With r2SCAN+rVV10, we obtain for hexagonal KHgSb (P63/mmc) a magnetic moment per formula unit of 0.00 μB.
Calculations on cubic Fr2LiCeCl6 (Fm-3m) with r2SCAN+U yield a magnetic moment of 1.0 μB/formula unit.
Calculations on monoclinic Nb2V3Si4 (P21/c) with r²SCAN (remark: the magnetic order is undecided) yield a magnetic moment per formula unit of 0.00 μB.
With GGA-PBE, we obtain for orthorhombic Fe2Co3Pd3 (Fmmm) (remark: another spin order may be lower) a net moment of 11.97 μB/formula unit.
Calculations on tetragonal Pb2MnO4 (P-421c) with LDA (remark: in its own antiferromagnetic order) yield a net magnetic moment of 0.00 μB/formula unit.
With r2SCAN+rVV10, we obtain for Ba3FeUS6 (R-3c) a net moment per formula unit of 0.00 μB.
Calculations on trigonal CdRe2O8 (P-3m1) with optB86b-vdW yield a magnetic moment of 0.00 μB per formula unit.
With r²SCAN, we obtain for orthorhombic CuNiO3 (Imm2) (remark: the magnetic order is undecided) a net moment of 1.10 μB per formula unit.